First-principles data

At the r²SCAN level, amorphous Ni68Ti12Ta11N9 (remark: a learned potential made the glass; this method failed its lab check) shows a total thermal conductivity (100 K) of 2.01 W/(m K), a total thermal conductivity (150 K) of 2.86 W/(m K), a total thermal conductivity (200 K) of 3.65 W/(m K), a total thermal conductivity (250 K) of 4.41 W/(m K), a total thermal conductivity (400 K) of 6.68 W/(m K) and a total thermal conductivity (500 K) of 8.21 W/(m K).
According to r²SCAN, Zr–P metallic glass (77 at.% Zr and 23 at.% P) (remark: a learned potential made the glass; this method failed its lab check) has a total thermal conductivity (600 K) of 8.54 W/(m K).
According to r²SCAN, molybdenum-germanium metallic glass (70 at.% Mo and 30 at.% Ge) (remark: a learned potential made the glass; some cells are partly ordered; this method failed its lab check) has a total thermal conductivity (600 K) of 10.3 W/(m K).
According to r²SCAN, Ni–Zr–Si metallic glass (62 at.% Ni, 25 at.% Zr and 13 at.% Si) (remark: a learned potential made the glass; this method failed its lab check) has a total thermal conductivity (100 K) of 1.90 W/(m K), a total thermal conductivity (150 K) of 2.69 W/(m K), a total thermal conductivity (200 K) of 3.42 W/(m K), a total thermal conductivity (250 K) of 4.14 W/(m K), a total thermal conductivity (400 K) of 6.30 W/(m K) and a total thermal conductivity (500 K) of 7.75 W/(m K).
At the r²SCAN level, Zr–Si metallic glass (62 at.% Zr and 38 at.% Si) (remark: a learned potential made the glass; this method failed its lab check) shows a total thermal conductivity (100 K) of 1.51 W/(m K), a total thermal conductivity (150 K) of 2.13 W/(m K), a total thermal conductivity (200 K) of 2.73 W/(m K), a total thermal conductivity (250 K) of 3.31 W/(m K), a total thermal conductivity (400 K) of 5.05 W/(m K) and a total thermal conductivity (500 K) of 6.22 W/(m K).
At the r²SCAN level, Ta–Mo–Ni metallic glass (52 at.% Ta, 38 at.% Mo and 10 at.% Ni) (remark: a learned potential made the glass; some cells are partly ordered; this method failed its lab check) shows a total thermal conductivity (100 K) of 2.38 W/(m K), a total thermal conductivity (150 K) of 3.39 W/(m K), a total thermal conductivity (200 K) of 4.36 W/(m K), a total thermal conductivity (250 K) of 5.31 W/(m K), a total thermal conductivity (400 K) of 8.16 W/(m K) and a total thermal conductivity (500 K) of 10.1 W/(m K).
According to r²SCAN, W–Ta–B metallic glass (50 at.% W, 24 at.% Ta and 26 at.% B) (remark: a learned potential made the glass; this method failed its lab check) has a total thermal conductivity (600 K) of 9.22 W/(m K).
At the r²SCAN level, Ni–Si metallic glass (66 at.% Ni and 34 at.% Si) (remark: a learned potential made the glass; this method failed its lab check) shows a total thermal conductivity (100 K) of 2.20 W/(m K), a total thermal conductivity (150 K) of 3.15 W/(m K), a total thermal conductivity (200 K) of 4.04 W/(m K), a total thermal conductivity (250 K) of 4.91 W/(m K), a total thermal conductivity (400 K) of 7.45 W/(m K) and a total thermal conductivity (500 K) of 9.11 W/(m K).